First-principles data

Formula & Symmetry & Method & Result \\
\hline
Hf2SSe3 & Fmm2 & r²SCAN+D3(BJ) & cell volume (24 atoms) 470.9 Å³ \\
CdPdO$_2$ & No. 53 & r²SCANh & cell volume 111.1 Å³; number of formula units Z 2 \\
HZO (HfZrO$_4$) & No. 15 & LDA & cell volume 512.4 Å³; number of atoms in the cell 48 \\
MnUO4 & Imma & r²SCAN+U & cell volume 312.5 Å³; number of formula units Z 4 \\